Calculated properties

ZrAgPdAu (Pmmm, #47) / PBEsol / volume of the conventional unit cell (4 atoms) 69.78 Å³ / volume per atom 17.45 Å³
MoRu3Co2 (P-6m2, #187) / AM05 / unit cell volume (6 atoms) 75.76 Å³ / volume per atom 12.63 Å³
La3MnInS7 (P6_3, #173) / r2SCAN / cell volume V (24 atoms) 574.6 Å³
ordered ZnS0.8Te0.2 (I-4, #82) / r2SCAN+D3(BJ) / unit cell volume 416.1 Å³ / number of atoms in the cell 20
KAgTe (P4/nmm, #129) / r2SCAN / conventional cell volume 183.3 Å³ / number of atoms in the cell 6
BaRhPd2Ga4 (R-3m) / r2SCAN / unit cell volume (hexagonal axes, 24 atoms) 463.7 Å³ / volume per atom 19.32 Å³
Pd2InTe (P2_1/c, #14) / r2SCAN / cell volume V 335.7 Å³ / number of formula units Z 4 / volume per atom 20.98 Å³
CoAgCu3 (R3m, #160) / EAM (force field) / volume of the conventional unit cell (hexagonal axes, 15 atoms) 195.2 Å³
GaAlNAs (P3m1, #156) / LDA / cell volume 64.32 Å³ / number of formula units Z 1
MgCo2B2 (I4/mmm, #139) / SevenNet-l3i5 (machine-learned potential) / unit cell volume (10 atoms) 104.7 Å³ / volume per atom 10.47 Å³
B1 zirconium nitride / LDA / unit-cell volume (8 atoms) 91.77 Å³
Co2Rh3NiAl6 (Immm, #71) / PET-OMat-S (machine-learned potential) / volume of the conventional unit cell (Z = 2) 305.5 Å³
PtPd2 (P-3m1) / PBEsol / cell volume V 44.03 Å³ / number of atoms in the cell 3 / volume per atom 14.68 Å³
zinc selenide (P6_3/mmc, #194) / r2SCAN / volume of the unit cell 75.96 Å³ / number of formula units Z 2
LiYbW2O8 (P2/c, #13) / BLYP / volume of the unit cell 310.1 Å³ / number of formula units Z 2
AgCuZnSnO4 (I-4) / r2SCAN+rVV10 / unit-cell volume (Z = 2) 218.4 Å³